Simulation summary

Calculations on tetragonal KAc2CuO5 (P4/mbm) with r²SCAN yield an electric field gradient (EFG) V_zz at potassium nuclei of -2.37 ×10²¹ V/m², a quadrupole asymmetry parameter for potassium of 0.00, a magnitude of the K quadrupole coupling constant of 3.45 MHz, a highest K NQR frequency of 1.73 MHz, an electric field gradient (EFG) V_zz at copper nuclei of -8.51 ×10²¹ V/m² and a quadrupole asymmetry parameter for copper of 0.18. With r²SCAN, we obtain for the (112) surface plane of orthorhombic GaTaO4 (gallium orthotantalate) (Pnc2) a surface energy of 1.4 J/m2. Calculations on n-type carriers in plumboselite (Pb3O2(SeO3)) with HSE06 + spin-orbit coupling yield a maximum S²σ/τ at room temperature of 8.9 ×10¹⁰ W/(m K² s), a maximum S²σ/τ at 600 K of 23 ×10¹⁰ W/(m K² s) and a maximum S²σ/τ at 900 K of 33 ×10¹⁰ W/(m K² s). Calculations on triclinic C12H14FeN4O6 (P-1) with r²SCAN+rVV10 yield an elastic stiffness constant C45 of -9.2 GPa, an elastic stiffness constant C46 of -6.4 GPa and an elastic stiffness constant C56 of 9.1 GPa.